Simulation summary

At the r2SCAN+SOC level, holes in MgTa2O6 (space group Pbcn) shows a Seebeck coefficient S at T = 600 K and doping concentration 1e+18 cm⁻³ of 826 uV/K, a Seebeck coefficient S at T = 600 K and doping concentration 1e+19 cm⁻³ of 627 uV/K, a Seebeck coefficient S at T = 600 K and doping concentration 1e+20 cm⁻³ of 430 uV/K and a Seebeck coefficient S at T = 600 K and doping concentration 1e+21 cm⁻³ of 237 uV/K.
According to r2SCAN+SOC, electrons in BaPbSi2O6 (space group Cmcm) has a Seebeck coefficient S at T = 600 K and doping concentration 1e+18 cm⁻³ of -694 uV/K, a Seebeck coefficient S at T = 600 K and doping concentration 1e+19 cm⁻³ of -495 uV/K, a Seebeck coefficient S at T = 600 K and doping concentration 1e+20 cm⁻³ of -297 uV/K and a Seebeck coefficient S at T = 600 K and doping concentration 1e+21 cm⁻³ of -99 uV/K.
According to HSE06+SOC, holes in AlVO4 (space group Cmcm) has a Seebeck coefficient S at T = 600 K and doping concentration 1e+18 cm⁻³ of 693 uV/K, a Seebeck coefficient S at T = 600 K and doping concentration 1e+19 cm⁻³ of 495 uV/K, a Seebeck coefficient S at T = 600 K and doping concentration 1e+20 cm⁻³ of 302 uV/K and a Seebeck coefficient S at T = 600 K and doping concentration 1e+21 cm⁻³ of 138 uV/K.
At the HSE06+SOC level, electrons in Sr2SeS (space group R-3m) shows a Seebeck coefficient S at T = 600 K and doping concentration 1e+18 cm⁻³ of -580 uV/K, a Seebeck coefficient S at T = 600 K and doping concentration 1e+19 cm⁻³ of -383 uV/K, a Seebeck coefficient S at T = 600 K and doping concentration 1e+20 cm⁻³ of -194 uV/K and a Seebeck coefficient S at T = 600 K and doping concentration 1e+21 cm⁻³ of -60 uV/K.
According to r2SCAN+SOC, holes in caesium guanidinate (space group Pnma) has a Seebeck coefficient S at T = 600 K and doping concentration 1e+18 cm⁻³ of 734 uV/K, a Seebeck coefficient S at T = 600 K and doping concentration 1e+19 cm⁻³ of 536 uV/K, a Seebeck coefficient S at T = 600 K and doping concentration 1e+20 cm⁻³ of 339 uV/K and a Seebeck coefficient S at T = 600 K and doping concentration 1e+21 cm⁻³ of 149 uV/K.
At the r2SCAN+SOC level, electrons in MgTiSiO5 (space group Cc) shows a Seebeck coefficient S at T = 600 K and doping concentration 1e+18 cm⁻³ of -793 uV/K, a Seebeck coefficient S at T = 600 K and doping concentration 1e+19 cm⁻³ of -595 uV/K, a Seebeck coefficient S at T = 600 K and doping concentration 1e+20 cm⁻³ of -398 uV/K and a Seebeck coefficient S at T = 600 K and doping concentration 1e+21 cm⁻³ of -211 uV/K.
According to HSE06+SOC, holes in fibrous red P (space group P-1) has a Seebeck coefficient S at T = 600 K and doping concentration 1e+18 cm⁻³ of 660 uV/K, a Seebeck coefficient S at T = 600 K and doping concentration 1e+19 cm⁻³ of 462 uV/K, a Seebeck coefficient S at T = 600 K and doping concentration 1e+20 cm⁻³ of 270 uV/K and a Seebeck coefficient S at T = 600 K and doping concentration 1e+21 cm⁻³ of 99 uV/K.
According to r2SCAN+SOC, holes in AgInSe2 (space group R-3m) (remark: The undoped crystal's own electrons and holes change the coefficient by 10 μV/K or more up to 10²¹ per cm³ at 300 K, up to 10²¹ at 600 K and up to 10²¹ at 900 K, and the second set's often at heavier doping and lower temperature too. Those values hang on the overlap, and on giving electrons and holes the same relaxation time. r2SCAN can close a real gap. HSE06 gives these bands a gap of 0.15 eV) has a Seebeck coefficient S at T = 600 K and doping concentration 1e+18 cm⁻³ of 38 uV/K, a Seebeck coefficient S at T = 600 K and doping concentration 1e+19 cm⁻³ of 40 uV/K, a Seebeck coefficient S at T = 600 K and doping concentration 1e+20 cm⁻³ of 56 uV/K and a Seebeck coefficient S at T = 600 K and doping concentration 1e+21 cm⁻³ of 115 uV/K.
At the r2SCAN+SOC level, holes in silver cobalticyanide (space group P3̄1m) shows a Seebeck coefficient S at T = 600 K and doping concentration 1e+18 cm⁻³ of 744 uV/K, a Seebeck coefficient S at T = 600 K and doping concentration 1e+19 cm⁻³ of 546 uV/K, a Seebeck coefficient S at T = 600 K and doping concentration 1e+20 cm⁻³ of 350 uV/K and a Seebeck coefficient S at T = 600 K and doping concentration 1e+21 cm⁻³ of 167 uV/K.
At the HSE06+SOC level, holes in AgIrS₂ (silver iridium sulfide) (space group P2₁/m) shows a Seebeck coefficient S at T = 600 K and doping concentration 1e+18 cm⁻³ of 708 uV/K, a Seebeck coefficient S at T = 600 K and doping concentration 1e+19 cm⁻³ of 510 uV/K, a Seebeck coefficient S at T = 600 K and doping concentration 1e+20 cm⁻³ of 312 uV/K and a Seebeck coefficient S at T = 600 K and doping concentration 1e+21 cm⁻³ of 123 uV/K.
According to r2SCAN+SOC, holes in primitive-mixed CuAu copper zinc tin sulphide (remark: The undoped crystal's own electrons and holes change the coefficient by 10 μV/K or more up to 10¹⁸ per cm³ at 300 K, up to 10²⁰ at 600 K and up to 10²⁰ at 900 K, and the second set's often at heavier doping and lower temperature too. Those values, of which some even have their sign reversed, hang on the gap, and on giving electrons and holes the same relaxation time. r2SCAN usually makes a gap too narrow. HSE06 gives these bands a gap of 0.98 eV) has a Seebeck coefficient S at T = 600 K and doping concentration 1e+18 cm⁻³ of -69 uV/K, a Seebeck coefficient S at T = 600 K and doping concentration 1e+19 cm⁻³ of 96 uV/K, a Seebeck coefficient S at T = 600 K and doping concentration 1e+20 cm⁻³ of 277 uV/K and a Seebeck coefficient S at T = 600 K and doping concentration 1e+21 cm⁻³ of 130 uV/K.
According to HSE06+SOC, electrons as charge carriers in ZnH₂C₄O₄ (space group C2/c) has a Seebeck coefficient S at T = 600 K and doping concentration 1e+18 cm⁻³ of -764 uV/K, a Seebeck coefficient S at T = 600 K and doping concentration 1e+19 cm⁻³ of -566 uV/K, a Seebeck coefficient S at T = 600 K and doping concentration 1e+20 cm⁻³ of -368 uV/K and a Seebeck coefficient S at T = 600 K and doping concentration 1e+21 cm⁻³ of -170 uV/K.